DFT results

* tetragonal LaIr2SnSb [P4/nmm]: r²SCAN interband ε2 (0.5 eV) 32, interband ε2 (0.75 eV) 44, interband ε2 (1 eV) 30, interband ε2 (1.25 eV) 29, interband ε2 (1.5 eV) 18, interband ε2 (2 eV) 15
* FeNiAs [P4/nmm]: r²SCAN interband ε2 (3 eV) 15, interband ε2 (5 eV) 7.8
* cubic CuS [F-43m]: r²SCAN interband ε2 (3 eV) 2.4, interband ε2 (5 eV) 1.1
* cubic HfCo4Al [F-43m]: r²SCAN interband ε2 (0.5 eV) 96, interband ε2 (0.75 eV) 61, interband ε2 (1 eV) 60, interband ε2 (1.25 eV) 40, interband ε2 (1.5 eV) 24, interband ε2 (2 eV) 20
* tetragonal Y5Rh4Cu [P4/mmm]: r²SCAN interband ε2 (0.5 eV) 63, interband ε2 (0.75 eV) 50, interband ε2 (1 eV) 36, interband ε2 (1.25 eV) 22, interband ε2 (1.5 eV) 15, interband ε2 (2 eV) 8.5
* Ir2B3 [C2/m]: r²SCAN interband ε2 (3 eV) 14, interband ε2 (5 eV) 11
* tetragonal Y2Rh3CuGe4 [P-4m2]: r²SCAN interband ε2 (3 eV) 8.3, interband ε2 (5 eV) 7.5
* tetragonal Ni5SnGe [P4/mmm]: r²SCAN interband ε2 (3 eV) 10, interband ε2 (5 eV) 7.1
* AgBi2SbTe4 [P2/m]: r²SCAN+rVV10 interband ε2 (3 eV) 9.3, interband ε2 (5 eV) 1.6
* orthorhombic LuPtGa [Pnma]: r²SCAN interband ε2 (0.5 eV) 80, interband ε2 (0.75 eV) 51, interband ε2 (1 eV) 34, interband ε2 (1.25 eV) 21, interband ε2 (1.5 eV) 16, interband ε2 (2 eV) 11
* monoclinic Mg2IrZn2 [C2/c]: r²SCAN interband ε2 (0.5 eV) 55, interband ε2 (0.75 eV) 40, interband ε2 (1 eV) 41, interband ε2 (1.25 eV) 32, interband ε2 (1.5 eV) 24, interband ε2 (2 eV) 16
* tetragonal Sn3Ge [P-4m2]: r²SCAN interband ε2 (3 eV) 21, interband ε2 (5 eV) 7.9
* orthorhombic Ca3Ag4In4 [Immm]: r²SCAN interband ε2 (0.5 eV) 74, interband ε2 (0.75 eV) 39, interband ε2 (1 eV) 32, interband ε2 (1.25 eV) 26, interband ε2 (1.5 eV) 20, interband ε2 (2 eV) 15
* monoclinic SrCaY2Te4 [P2/m]: r²SCAN+rVV10 interband ε2 (3 eV) 2.8, interband ε2 (5 eV) 8.6
* trigonal BaLaAu2Zn2 [P-3m1]: r²SCAN interband ε2 (3 eV) 4.2, interband ε2 (5 eV) 7.9
* tetragonal SrAg2Ga2 [I4/mmm]: r²SCAN interband ε2 (3 eV) 2.9, interband ε2 (5 eV) 4.0
* cubic Y6Al2CO [Fm-3m]: r²SCAN interband ε2 (3 eV) 11, interband ε2 (5 eV) 5.7
* LaPt2Au10 [Fmmm]: r²SCAN interband ε2 (3 eV) 12, interband ε2 (5 eV) 6.0
* tetragonal PrCr2Si2C [P4/mmm]: r²SCAN interband ε2 (3 eV) 15, interband ε2 (5 eV) 11
* tetragonal Rh5Zn [P4/mmm]: r²SCAN interband ε2 (3 eV) 17, interband ε2 (5 eV) 4.7
* hexagonal YPt3Zn2 [P63/mmc]: r²SCAN interband ε2 (3 eV) 11, interband ε2 (5 eV) 8.2
* cubic NdFe4P12 [Im-3]: r²SCAN interband ε2 (0.5 eV) 16, interband ε2 (0.75 eV) 4.9, interband ε2 (1 eV) 3.7, interband ε2 (1.25 eV) 1.6, interband ε2 (1.5 eV) 2.9, interband ε2 (2 eV) 14
* orthorhombic CoNi2Zn [Pmmm]: r²SCAN interband ε2 (0.5 eV) 44, interband ε2 (0.75 eV) 42, interband ε2 (1 eV) 45, interband ε2 (1.25 eV) 36, interband ε2 (1.5 eV) 28, interband ε2 (2 eV) 18
* monoclinic CaY2ScS4 [P2/m]: r²SCAN interband ε2 (3 eV) 0.67, interband ε2 (5 eV) 4.2